First-principles data

compound  space group  theory  result
ZrGe$_2$SiO$_8$  P3  rigid-ion Morse (force field)  conventional cell volume 251.9 Å³; number of formula units Z 1
B20 MnSi  -  MACE-MPA-0 (machine-learned potential)  conventional cell volume (Z = 4) 94.12 Å³
LuTa2Ge2  I4/mmm  r2SCAN  conventional cell volume (10 atoms) 189.6 Å³
GeH3BCl5NSi  P21/m  CHGNet 0.3.0+D3(BJ) (machine-learned potential)  conventional cell volume 473.6 Å³; number of atoms in the cell 24; volume per atom 19.73 Å³
B2 LaBi  -  r2SCAN  conventional cell volume 66.33 Å³; number of formula units Z 1
K$_7$Ga$_9$S$_{16}$  P1  r²SCAN+rVV10  conventional cell volume (32 atoms) 779.2 Å³; volume per atom 24.35 Å³
IrCuAl4  I422  SevenNet-0 (machine-learned potential)  conventional cell volume 184.2 Å³; number of atoms in the cell 12; volume per atom 15.35 Å³
Na$_2$CaPuCl$_8$  P2/m  r²SCAN+rVV10  conventional cell volume (Z = 1) 327.1 Å³
NbMoO$_4$  P2/c  r²SCAN+U  conventional cell volume 142.1 Å³; number of formula units Z 2
Li$_2$SiSe$_3$  Cmc2$_1$  r²SCAN+D4  conventional cell volume (Z = 4) 544.8 Å³
TlCdRhCl$_6$  P312  r²SCAN+rVV10  conventional cell volume 247.9 Å³; number of formula units Z 1
Ti$_4$Pt$_3$Be$_5$  Amm2  r2SCAN  conventional cell volume 307.4 Å³; number of atoms in the cell 24; volume per atom 12.81 Å³
MgScPt6  P4/mmm  MACE-MPA-0 (machine-learned potential)  conventional cell volume (8 atoms) 127.3 Å³
Ca$_4$Zr$_3$O$_{10}$  I4/mmm  HSE06  conventional cell volume (Z = 2) 477.1 Å³
ordered In$_{0.5}$Al$_{0.5}$N  P3m1  PET-OMAD-S (machine-learned potential)  conventional cell volume 51.68 Å³; number of atoms in the cell 4
C$_3$Si$_7$  Imm2  GFN1-xTB (tight binding)  conventional cell volume (20 atoms) 308.1 Å³; volume per atom 15.40 Å³